{"compound": "barium magnesium germanide Ba3MgGe2", "space_group": "Pn-3m", "method": "r2SCAN meta-GGA", "cell volume [Å³]": 469.7, "number of formula units Z": 2}